At the DFT (PBE) level, SiC (silicon carbide) in Cm, No. 8 shows an E_f of 0.09 eV/atom. Experimentally, SiC (3C, F-43m) has a formation enthalpy of -62.7 kJ/mol (298 K).
At the SevenNet-l3i5 (machine-learned potential) level, ordered In₀.₅Ga₀.₅N in R3̄m, No. 166 (+1% [0001] uniaxial strain) shows a strain energy of 1.034 meV atom⁻¹ and a uniaxial stress (+ tensile, − compressive) of 2.910 GPa.
At the DFT (PBE) level, SnS₂ (tin disulfide) in P6₃mc, No. 186 shows a calculated Eg of 1.51 eV. In the lab, SnS2 (2H, P-3m1) shows a band gap of 2.2 eV (indirect).
According to DFT (PBEsol), ordered Mg₀.₂₅Cd₀.₇₅Te in P4̄3m, No. 215 has a hole effective mass (harmonic mean over directions) of 0.211 m0, a G_Hill of 13.17 GPa, a modulus of elasticity (Hill average) of 35.60 GPa, a highest zone-center phonon frequency of the computed cell of 245.8 cm^-1, an alloy formation enthalpy from the F4̄3m parent compounds CdTe and MgTe of 2.173 meV atom⁻¹ and a VRH Poisson's ratio of 0.352.
According to PBE+D3(BJ), a 2D form of BiSb₃Se₃Te₃ in Cm, No. 8 (1-layer) has a cleavage energy of 0.43 J/m^2.
At the r2SCAN meta-GGA level, ScO(OH) in Cmc21 shows a theoretical density of 3.04 g/cm^3 and a cohesive energy of 5.82 eV/atom. In the lab, ScO(OH) (orthorhombic, Cmcm) shows a density of 3020 kg/m³.
According to r2SCAN+rVV10, PdSe₂Te₃ in P3̄m1, No. 164 has a ⟨σ_abs⟩/V over the 700–1350 nm band for a small sphere in H₂O of 2.5 μm² per μm³ and a ⟨σ_abs⟩/V over the 400–700 nm band for a small sphere in H₂O of 11.5 μm² per μm³.
At the PBE0@PBE level, rock-salt KCl in Fm-3m (at 8 GPa) shows a calculated Eg of 8.32 eV. When KCl (rock salt, Fm-3m) at ambient pressure is measured, the band gap is 8.7 eV (mostly low-temperature values).
According to r2SCAN+rVV10, Li₂NaNbSe₄ in C2, No. 5 has an E_f of -1.15 eV/atom.
According to HSE06 hybrid DFT, AgO₂Rb in Cmcm, No. 63 has a calculated Eg of 2.75 eV.
At the DFT-LDA level, PtY₂ in Pnma, No. 62 shows a theoretical density of 8.78 g/cm^3 and an electronic density of states at the Fermi level N(EF) of 0.99 per eV per atom.
According to r2SCAN meta-GGA, CuRhZr₄ in I422, No. 97 has an E_f of -0.36 eV/atom.